Computed values

Formula  Space group  Functional  Remark  Result
NbSiTa  Fmmm, #69  HSE06 hybrid DFT  -  volume of the conventional unit cell (Z = 8) 385.7 Å³
AgTeS2  Pmn21  r2SCAN meta-GGA  -  unit cell volume 199.4 Å³; number of atoms in the cell 8
OsAl  Pm-3m  PET-OMAD-S (machine-learned potential)  -  volume of the unit cell (2 atoms) 26.79 Å³
AlNb  P6₃/mmc, #194  DFT (PBEsol)  -  volume of the unit cell (4 atoms) 67.72 Å³; volume per atom 16.93 Å³
Cd₄STe₃  P3m1, #156  PET-OMat-S (machine-learned potential)  -  cell volume V 269.3 Å³; number of formula units Z 1
Cs2Na2HfSe3S  P1  DFT (PBEsol)  -  cell volume V 331.7 Å³; number of atoms in the cell 9
AsBi₄BrTe₄  C2/m, #12  PET-OMat-S+D3(BJ) (machine-learned potential)  -  conventional cell volume (20 atoms) 640.0 Å³
Co₄Ti₃V  P4/mmm, #123  DFT (PBEsol)  -  conventional cell volume (8 atoms) 100.0 Å³; volume per atom 12.50 Å³
AuIn₂Tb  Cmcm, #63  r2SCAN meta-GGA  -  cell volume V 365.9 Å³; number of formula units Z 4
F₆IrNa₂  P3̄1m, #162  HSE06 hybrid DFT  -  unit cell volume (9 atoms) 122.0 Å³
HfSi₆Ti₂  C222, #21  HSE06 hybrid DFT  -  volume of the unit cell 263.7 Å³; number of formula units Z 2
RhCo  P-6m2  MACE-MPA-0 (machine-learned potential)  -  unit cell volume (Z = 1) 25.79 Å³
InMg₉Sn₂  P4/mmm, #123  r2SCAN meta-GGA  -  conventional cell volume 265.6 Å³; number of atoms in the cell 12
AsBa₄S₃  Pm3̄m, #221  DFT (PBEsol)  -  cell volume V (8 atoms) 260.5 Å³
beta-O₂Sb  C2/c, #15  HSE06 hybrid DFT  -  conventional cell volume (24 atoms) 309.4 Å³
AlCuW  Fmmm, #69  SevenNet-0 (machine-learned potential)  doubtful: it relaxed to a cell whose proportions differ from the given one's by over 8%  volume of the unit cell 353.4 Å³; number of formula units Z 8; volume per atom 14.73 Å³